Computed values

LDA gives rocksalt ClRb a conventional cell volume (8 atoms) of 259.9 Å³. PBEsol gives CaCuRuSrZn6 (space group Cm) a unit cell volume of 393.5 Å³, a number of atoms in the cell of 20 and a volume per atom of 19.68 Å³. r2SCAN gives HNa2 (space group P-3m1) a cell volume (3 atoms) of 62.99 Å³. PBEsol gives Lu2PdAg (space group P4/mmm) a unit cell volume of 81.97 Å³ and a number of atoms in the cell of 4. revTPSS gives AlAuLaPt (space group R3m) a unit cell volume (hexagonal axes) of 255.5 Å³ and a number of atoms in the cell of 12. r2SCAN gives Ge2In2O7 (space group P21/c) a cell volume (Z = 2) of 282.4 Å³ and a volume per atom of 12.84 Å³. r2SCAN gives MnP-type AsMo a unit cell volume (Z = 4) of 130.3 Å³ and a volume per atom of 16.29 Å³. MS2 predicts that BrCs4I3 (space group Im-3m) has a cell volume V of 759.2 Å³, a number of formula units Z of 2 and a volume per atom of 47.45 Å³.